{"compound": "Mg3ZrRh4", "space_group": "R-3m", "method": "r2SCAN", "bare conduction-electron plasma energy Ep [eV]": 5.09, "minimum unscreened plasma energy over polarizations [eV]": 4.81, "position of the lowest plasmon resonance [eV]": 15.14, "negative of the ratio of the real to the imaginary part of the permittivity at 633 nm": 0.24, "opaque-surface solar absorptance α_sol [%]": 41, "visible light transmittance of a 10 nm film [%]": 27}